1. Rb3Na3Cd6AsP5 [No. 157]: DFT-HSE06 atomic volume 26.5 A^3/atom
2. MgRu8Ga23 [C2/m]: DFT-r2SCAN atomic volume 17.6 A^3/atom
3. BaLa5Ga3 [No. 75]: DFT-r2SCAN atomic volume 33.7 A^3/atom
4. C3H9ClSn [No. 11]: r²SCAN+D3(BJ) atomic volume 11.6 A^3/atom